Q: What does r2SCAN+rVV10 give for glassy hafnium aluminum zirconium oxide (Al/(Hf+Al+Zr) = 0.36, Zr/(Hf+Al+Zr) = 0.13) (remark: a learned potential made the glass)?
A: The vibrational entropy S_vib at room temperature is 2.13 k_B per atom and the phonon zero-point energy is 75.2 meV per atom.